Calculations on C4H4O6Pb [P212121] with r²SCAN+rVV10 yield a slope of E_g versus pressure of -43.4 meV/GPa, a calculated hydrostatic deformation potential of the gap (dE_g/dlnV) of 1.52 eV and a bulk modulus −V(∂P/∂V) of 35.1 GPa.
With r²SCAN with HSE06 band edges, we obtain for Mg replacing Y (MgY) in huntite-type YAB (remark: further charges may be stable) a zero-phonon line for electron capture in charge state 0 of 6.03 eV, a d_FC (electron capture, initial charge state 0) of 1.34 eV, a mean phonon energy E_ph for capture of an electron by the 0 charge state of 101 meV, a lower limit of the Huang-Rhys parameter for electron capture at q = 0 of 13.2, a configuration-coordinate crossing-point barrier for electron capture by the 0 charge state of 4.12 eV and an emission maximum assuming radiative electron capture by a center of charge 0 of 4.70 eV.
Calculations on YOAt [P4/nmm, #129] with r²SCAN+rVV10 yield a convex hull distance ΔE_hull of 0.0 meV per atom, a ρ of 7.02 g/cc and a formation energy with SOC of -2.836 eV per atom.
Calculations on LiCaSn [P-6m2, #187] with r2SCAN meta-GGA yield a CIELAB lightness of 75, a color coordinate a* of -5, a b* of -5 and a chroma C* of 7.
Calculations on Mn6GaGe [P4/mmm, #123] (-2% isotropic strain within the (100) plane) with PBEsol+DMFT yield a largest local d moment surviving at long times in the paramagnet of 2.767 Bohr magnetons and a largest instantaneous d-shell moment m_inst of 3.160 Bohr magnetons.
Calculations on Na3Y3MoO8 [C2/m, #12] with HSE06 hybrid DFT yield a calculated lowest direct bandgap of 1.87 eV.
With a dielectric-dependent hybrid with spin–orbit coupling, we obtain for the β-(AlxGa1−x)2O3 (x = 0.625)–β-AlGaO3 heterointerface, coherently strained to (010)-oriented β-Ga2O3 a CBM of the second layer relative to the first layer of -0.187 eV, a calculated band gap E_g of the first layer of 6.367 eV and a calculated band gap E_g of the second layer of 6.116 eV.
With r2SCAN meta-GGA, we obtain for ordered Hf0.5Zr0.5IrSb [Pm, #6] a per-atom electron population of the occupied Sb(5s) states of 1.5, a mean energy of the filled antimony 5s states measured from the valence band edge of -10.14 eV, a per-atom electron population of the occupied Sb(5p) states of 3.5 and a mean energy of the filled antimony 5p states measured from the valence band edge of -3.64 eV.